Computed values

When alpha-O2Se is calculated with vdW-DF-cx, the unit cell volume is 350.4 Å³ and the number of formula units Z is 8. We ran DFT-PBE on KAg2NbS4 in I-42m and found that its unit cell volume (Z = 2) is 415.8 Å³. We ran MACE-MPA-0+D3(BJ) (machine-learned potential) on La2LuScO6 in P21/c and found that its unit cell volume (Z = 2) is 276.0 Å³. When Sc2Ge2O7 in Fd-3m is calculated with DFT-r2SCAN, the unit cell volume (Z = 8) is 888.8 Å³. When PbSnTe2 in R-3m is calculated with DFT-PBE, the unit cell volume (hexagonal axes, Z = 3) is 407.3 Å³. We ran DFT-HSE06 on CdHg3S3Te in R3m, #160 and found that its unit cell volume (hexagonal axes) is 675.1 Å³ and its number of formula units Z is 3. We ran DFT-r2SCAN on Li3NaS4 in C222, #21 and found that its unit cell volume is 365.1 Å³ and its number of formula units Z is 2. We ran DFT-r2SCAN on Al2GeSe in I-42d, #122 and found that its unit cell volume is 378.4 Å³ and its number of atoms in the cell is 16. We ran HSE12s on InGa5BN7 in R3m and found that its unit cell volume (hexagonal axes, Z = 3) is 463.0 Å³. When TiSn3S2Se4Te2 in P3m1 is calculated with rev-vdW-DF2, the unit cell volume (12 atoms) is 295.6 Å³. We ran DFT-r2SCAN on GaGe2Sr in P-3m1, #164 and found that its unit cell volume (8 atoms) is 192.3 Å³. We ran DFT-HSE06 on Lu2SnTe in I-42d and found that its unit cell volume (Z = 4) is 643.1 Å³ and its volume per atom is 40.19 Å³. When AuC4Rh5 in P2_1/m, #11 is calculated with DFT-r2SCAN, the unit cell volume is 1006 Å³ and the number of formula units Z is 8. We ran BLYP on YNi3ZnAl in P2/m and found that its unit cell volume (6 atoms) is 91.44 Å³ and its volume per atom is 15.24 Å³. When Ag6Ca3Ge2Sr in R3m, #160 is calculated with DFT-PBEsol (remark: doubtful: it relaxed to a cell whose proportions differ from the given one's by over 8%), the unit cell volume (hexagonal axes) is 763.3 Å³ and the number of formula units Z is 3. We ran DFT-r2SCAN on CaO7S2 in C2, #5 and found that its unit cell volume is 295.2 Å³ and its number of atoms in the cell is 20.